r2SCAN+rVV10 with HSE06 band edges predicts that Fm-3m Pt(111) on R-3m CaUO4(01-12) (remark: this method failed a lab check: a barrier's change between two metals on one substrate) has a Schottky barrier height for electrons of 0.652 eV and a Schottky barrier height for holes of 2.93 eV. r2SCAN+rVV10 with HSE06 band edges gives selenium on the germanium site (SeGe) in K2GeSe3 (space group P-1) a ZPL energy for hole capture by the -1 charge state of 1.71 eV, an E_rel (h⁺ capture at q = -1) of 0.81 eV, a mean energy of the phonons coupled to hole capture by a centre of charge -1 of 14 meV, a lower-bound Huang-Rhys factor for capture of a hole by the defect with charge -1 of 56.7, a ΔEb (classical, nonradiative hole capture, q = -1) of 0.25 eV and an Eem (radiative h⁺ capture, initial charge -1) of 0.91 eV. r2SCAN+rVV10 predicts that ordered Sr0.5Ca2.5P2 (space group C2/m) has a stiffness matrix element C11 of 39.1 GPa, a stiffness matrix element C12 of 45.5 GPa, a stiffness matrix element C13 of 9.1 GPa, a stiffness matrix element C22 of 97.3 GPa, a stiffness matrix element C23 of 27.4 GPa and a stiffness matrix element C33 of 122 GPa. r2SCAN+rVV10 gives BaGaBi (space group P63mc) a main component Vzz of the EFG tensor at Ba of 0.33 ×10²¹ V/m², a Ba quadrupolar asymmetry parameter ηQ of 0.00, a Ba quadrupolar coupling constant CQ (absolute value) of 1.89 MHz, a position of the highest-frequency peak in the barium NQR spectrum of 0.943 MHz, a main component Vzz of the EFG tensor at Ga of -2.32 ×10²¹ V/m² and a Ga quadrupolar asymmetry parameter ηQ of 0.00. HSE06 predicts that Rb2MoI2Br4 (space group C2/m) has a calculated min. direct gap of 1.16 eV. HSEsol predicts that TiPo3O8 (space group Ia-3) has a calculated VBM–CBM gap of 4.22 eV. r2SCAN gives NbV4Fe5 (space group P4/mmm) a mean atomic volume of 13.0 A^3/atom. r2SCAN gives LiPbP3O9 (space group P-1) an incompressibility of 48 GPa. r2SCAN predicts that CaPa(PO4)2 (space group P-1) has a magnetization M of 0.08 μ_B/atom. r2SCAN gives Ba2LuO4 (space group I4/mmm) a 2p-projected electron count per O site in the occupied bands of 5.1 and an occupied O 2p band center relative to the Fermi level of -1.53 eV. r2SCAN predicts that KSc2NbO6 (space group R3) (remark: without LO-TO splitting) has a maximum zone-center phonon frequency (no LO-TO splitting) of 729 1/cm. LDA gives ordered Sn0.5Ge0.5O (space group P4/nmm) (uniaxially strained by +2% along [100]) a softest optical mode frequency at q = 0 (negative if unstable) of 32.52 1/cm. a learned potential (on structures that it relaxed and DFT didn't) gives Suzuki-type Na6MgCl8 (ion: Na, by: vacancy, directions: 1) a diffusion barrier of sodium vacancies along the easiest route, computed with a machine-learning force field (MLFF) of 0.42 eV. HSE06 gives AuBr2 (space group P-1) a calculated VBM–CBM gap of 1.14 eV. r2SCAN predicts that Sc2ZrZnN (space group P4/mmm) has an average volume of scandium atoms by Bader partitioning of 11.8 Å³, an average volume of zirconium atoms by Bader partitioning of 17.3 Å³, an average volume of zinc atoms by Bader partitioning of 30.4 Å³ and an average volume of nitrogen atoms by Bader partitioning of 13.5 Å³. r2SCAN with HSE06 band edges gives cobalt at the zirconium position (CoZr) in m-zirconia a FWHM at 300 K of the luminescence from electron capture by a centre of charge -1 of 0.60 eV. band alignment (HSE06, as a correction to r2SCAN) gives the (010) surface of TlNb3O8 (space group Immm) (against: water) a HSE06 driving force for photocatalytic H₂ evolution at pH 7 of 0.93 eV, a HSE06 driving force for water oxidation at pH 7 of 1.15 eV and a HSE06 minimum band-edge margin for overall water splitting at neutral pH of 0.93 eV. r2SCAN gives Mn3Pd (space group P6_3/mmc) a magnetization M of 0.87 μ_B/atom. r2SCAN gives CoPt3 (space group P4/mmm) a N_3d(EF) of Co in states/(eV·Co atom) of 1.04 and a N_5d(EF) of Pt in states/(eV·Pt atom) of 0.58. PET-OMat-S (machine-learned potential) predicts that MgY2S3 (space group P-3m1) has a formation energy per atom of -1.80 eV atom⁻¹. r2SCAN gives BaZnAlF7 (space group P2_1/c) a static relative permittivity of 8.5. r2SCAN+rVV10 predicts that aurivilliusite (Hg2OI) (T = 300 K) has a median speed of heat-carrying phonons along the highest-κ direction of 0.81 km/s and a τ_median of heat carriers along the axis of largest κ of 3.3 ps. r2SCAN predicts that ordered Ba0.75Sr0.25Pd2 (space group R3m) has a reflectivity (450 nm) of 43 %, a reflectivity (550 nm) of 52 %, a reflectivity (633 nm) of 54 % and a reflectivity (650 nm) of 54 %. PBEsol predicts that BaNiO3 (barium nickelate) (space group P6_3mc) (+2% (0001) biaxial strain) has a softest optical mode frequency at q = 0 (negative if unstable) of 50.88 1/cm.